{"compound": "PtCu2", "space_group": "C2/m, no. 12", "method": "MACE-MPA-0 (machine-learned potential)", "unit cell volume [Å³]": 160.3, "number of formula units Z": 4}
{"compound": "Zn2Ge2As3P", "space_group": "C2", "method": "SevenNet-l3i5 (machine-learned potential)", "volume of the conventional unit cell [Å³]": 363.8, "number of formula units Z": 2}
{"compound": "Ag2ZnSiSSe3", "space_group": "P1", "method": "hybrid DFT (HSE06)", "cell volume V [Å³]": 187.8, "number of formula units Z": 1}
{"compound": "SrCu2SiSe4", "space_group": "I222, no. 23", "method": "DFT (PBEsol)", "volume of the unit cell (Z = 2) [Å³]": 359.5}
{"compound": "Zr5Te", "space_group": "C2/m, no. 12", "method": "DFT (PBEsol)", "unit cell volume (Z = 2) [Å³]": 263.3}
{"compound": "CsKMoOF5", "space_group": "Imm2, no. 44", "method": "DFT (r2SCAN)", "volume of the conventional unit cell [Å³]": 348.2, "number of formula units Z": 2}
{"compound": "MgZn2S3", "space_group": "Cmc2_1, no. 36", "method": "hybrid DFT (HSE06)", "cell volume [Å³]": 500.6, "number of formula units Z": 4}
{"compound": "beta1-ZnPd", "method": "DFT-LDA", "unit cell volume [Å³]": 26.38, "number of formula units Z": 1, "volume per atom [Å³]": 13.19}
{"compound": "TiW6Re3", "space_group": "P4/mmm, no. 123", "method": "DFT (r2SCAN)", "unit-cell volume (Z = 1) [Å³]": 155.1}
{"compound": "YbGa2P2", "space_group": "P-3m1", "method": "MACE-MPA-0 (machine-learned potential)", "volume of the unit cell [Å³]": 101.9, "number of atoms in the cell": 5}
{"compound": "Nb3Ru", "space_group": "P4/mmm, no. 123", "method": "WC", "conventional cell volume (4 atoms) [Å³]": 65.47}
{"compound": "NiGe", "space_group": "F-43m, no. 216", "method": "DFT (PBEsol)", "unit cell volume [Å³]": 144.1, "number of formula units Z": 4, "volume per atom [Å³]": 18.01}
{"compound": "Sc3BS6", "space_group": "Cmc2_1, no. 36", "method": "DFT (r2SCAN)", "unit cell volume (40 atoms) [Å³]": 744.4}
{"compound": "LuAuSn", "space_group": "F-43m, no. 216", "method": "DFT (PBEsol)", "unit-cell volume (12 atoms) [Å³]": 282.0}
{"compound": "ZnSb2", "space_group": "P4_32_12, no. 96", "method": "r2SCAN+rVV10", "conventional cell volume [Å³]": 322.1, "number of formula units Z": 4}
{"compound": "Hf2ZrTi2S10", "space_group": "C2/m", "method": "rev-vdW-DF2", "cell volume (30 atoms) [Å³]": 623.5}
{"compound": "Ge8S3Se5", "space_group": "C2/m, no. 12", "method": "DFT (PBE)", "cell volume V [Å³]": 690.6, "number of formula units Z": 2}
{"compound": "Sn2SeS", "space_group": "Pmn21", "method": "HSE06+D3", "volume of the conventional unit cell [Å³]": 192.6, "number of formula units Z": 2, "volume per atom [Å³]": 24.07}
{"compound": "rutile TiO2", "method": "HSE06+D3", "unit cell volume [Å³]": 60.60, "number of formula units Z": 2, "volume per atom [Å³]": 10.10}
{"compound": "Ce2Np2N7", "space_group": "Fd-3m, no. 227", "method": "DFT (r2SCAN)", "unit-cell volume (88 atoms) [Å³]": 1229, "volume per atom [Å³]": 13.97}
{"compound": "Ag3SbSe2S2", "space_group": "Pmn2_1, no. 31", "method": "r2SCAN+rVV10", "unit-cell volume [Å³]": 393.1, "number of formula units Z": 2}
{"compound": "SmYMn4Ge4", "space_group": "P4/mmm, no. 123", "method": "DFT (PBE)", "volume of the unit cell [Å³]": 170.7, "number of formula units Z": 1}
{"compound": "SiTe2", "space_group": "I-42d", "method": "DFT (PBE)", "volume of the unit cell [Å³]": 422.1, "number of formula units Z": 4}
{"compound": "CoSeCl", "space_group": "P3m1, no. 156", "method": "r2SCAN+rVV10", "unit cell volume (Z = 1) [Å³]": 56.85}